Computed values

## LaAgO2 (P63/mmc, No. 194)
r2SCAN meta-GGA results
F_vib including zero-point energy at 50 K: 44 meV per atom
F_vib including zero-point energy at 100 K: 40 meV per atom
F_vib including zero-point energy at 200 K: 22 meV per atom
F_vib including zero-point energy at 298 K: -5 meV per atom
F_vib including zero-point energy at 600 K: -128 meV per atom
F_vib including zero-point energy at 1000 K: -349 meV per atom